{"formula": "Mg4Pt2Ag", "sg": "#139", "xc": "r2SCAN", "remark": "the crystal is unstable", "reaction energy ΔEr for decomposition yielding solid Mg [eV per Mg atom]": -0.40}